perturbation theory (r2SCAN) run on Cu3TaPdTe4 [P-43m], temperature: 300, bands: hse06, carriers: electrons, doping: 19 finished: clamped-ion permittivity ε_∞ used for AMSET transport calculations = 12.3